DFT results

crystal, space group, theory, remark, result
rock-salt TaC, Fm-3m, DFT-LDA, -, unit cell volume (8 atoms) 86.01 Å³
NiAs-type NbS, P63/mmc, GGA-PBE, -, unit cell volume 62.56 Å³; number of atoms in the cell 4
cubic Co2TiSi, Fm-3m, OFR2, -, unit cell volume 185.0 Å³; number of formula units Z 4; volume per atom 11.56 Å³
hexagonal ScS, P-6m2, DFT-LDA, -, unit cell volume (2 atoms) 33.89 Å³; volume per atom 16.94 Å³
rhombohedral Zr6Be7B16, R-3m, r²SCAN, -, unit cell volume (hexagonal axes) 789.1 Å³; number of formula units Z 3
FeRhSn4, I422, r²SCAN, -, unit cell volume 236.4 Å³; number of atoms in the cell 12
rhombohedral Ba3Gd4O9, R3, r²SCAN, -, "unit cell volume (hexagonal axes, Z = 3) 850.1 Å³; volume per atom 17.71 Å³"
trigonal Ca2RuZn6, P-3m1, SOGGA, -, unit cell volume (9 atoms) 156.8 Å³; volume per atom 17.42 Å³
orthorhombic Hf2TiNbN4, Cmmm, r²SCAN, -, unit cell volume (16 atoms) 173.7 Å³; volume per atom 10.86 Å³
NbI4, P4/mcc, MACE-MPA-0 (machine-learned potential), doubtful: it relaxed to a cell whose proportions differ from the given one's by over 8%, unit cell volume (10 atoms) 411.2 Å³
monoclinic Ca6SeTe5, C2/m, r²SCAN, -, unit cell volume (Z = 2) 753.3 Å³
Li5CuO3, Immm, r²SCANh, -, unit cell volume (18 atoms) 168.1 Å³
cubic Rh3In3Ge4, Im-3m, r²SCAN, -, unit cell volume 728.4 Å³; number of atoms in the cell 40
InF3, Fm-3m, GGA-PBEsol, -, unit cell volume 156.8 Å³; number of formula units Z 4; volume per atom 9.801 Å³
orthorhombic HfTiH3, Pma2, r²SCAN, -, unit cell volume 92.60 Å³; number of formula units Z 2
L10 MnGa, P4/mmm, r²SCAN, -, unit cell volume (Z = 1) 28.24 Å³